First-principles data

According to r2SCAN+rVV10, Mg3MnSe4 in Pmn21 has an average frequency weighted by the Mg partial VDOS of 248 1/cm, an average frequency weighted by the Mn partial VDOS of 162 1/cm and an average frequency weighted by the Se partial VDOS of 136 1/cm. At the r²SCAN level, anhydrous cadmium sulfate in Cmcm shows an average frequency weighted by the Cd partial VDOS of 118 1/cm, an average frequency weighted by the S partial VDOS of 681 1/cm and an average frequency weighted by the O partial VDOS of 504 1/cm.